First-principles data

Crystal & Symmetry & Functional & Result \\
\hline
PtCoFeTa & Pmmm & r²SCAN with spin–orbit coupling & orbital moment μ$_{L}$ of Ta for b-axis magnetisation -0.034 μ_B; orbital moment μ$_{L}$ of Fe for b-axis magnetisation 0.070 μ_B; tantalum orbital moment m$_{orb}$ for S ∥ a -0.040 μ_B \\
Co$_{4}$TiSi$_{2}$ & P4$_{2}$/mnm & r²SCAN with spin–orbit coupling & orbital moment of Co for c-axis magnetisation 0.061 μ_B; cobalt orbital moment m$_{orb}$ for S ∥ a 0.052 μ_B \\
CoFe$_{2}$Hf$_{3}$ & P4/mmm & r²SCAN with spin–orbit coupling & orbital moment μ$_{L}$ of Co for b-axis magnetisation 0.062 μ_B; iron orbital moment m$_{orb}$ for S ∥ a 0.006 μ_B; cobalt orbital moment m$_{orb}$ for S ∥ a 0.057 μ_B \\